With DFT (LDA), we obtain for NbAg5 (space group P4/mmm) a unit cell volume of 96.91 Å³ and a number of atoms in the cell of 6.

With MACE-MPA-0 (machine-learned potential), we obtain for NbO (space group Pm-3m) a unit-cell volume of 76.71 Å³, a number of atoms in the cell of 6 and a volume per atom of 12.78 Å³.